LaCrSe3 in Pnma, no. 62 was studied in r2SCAN, where its modulus of rigidity (G) equals 41 GPa and its Young modulus equals 105 GPa. Sc2V2C3 in C2/m was studied in r2SCAN, where its modulus of rigidity (G) equals 128 GPa, its Young modulus equals 308 GPa, its Poisson's ratio (μ) equals 0.20, its mass per unit volume equals 4.40 g/cc, its bulk modulus B equals 168 GPa and its universal elastic anisotropy index equals 0.22. AgCd2AlTe4 in I-42m, no. 121 was studied in r2SCAN+rVV10, where its modulus of rigidity (G) equals 15 GPa and its Young modulus equals 41 GPa. CaPd5In2 in I4/mmm, no. 139 was studied in r2SCAN, where its modulus of rigidity (G) equals 33.9 GPa, its Young modulus equals 92.5 GPa, its Poisson's ratio (μ) equals 0.36, its mass per unit volume equals 9.54 g/cc, its bulk modulus B equals 113 GPa and its universal elastic anisotropy index equals 2.8.